* orthorhombic Al1 Co5 Sc12 (space group No. 71): DFT (r2SCAN) number of 3d electrons per scandium atom in filled states 1.9, E_F-referenced center of mass of the occupied Sc 3d partial DOS -1.39 eV, number of 3d electrons per cobalt atom in filled states 8.0, E_F-referenced center of mass of the occupied Co 3d partial DOS -1.74 eV, number of 3p electrons per aluminum atom in filled states 3.0, E_F-referenced center of mass of the occupied Al 3p partial DOS -1.62 eV
* monoclinic Cu1 Rh2 Zn1 (space group No. 12): DFT (r2SCAN) lightness in the CIE L*a*b* color space 85, CIELAB red-green coordinate a* 0.00, color parameter b* 6, chroma C* 6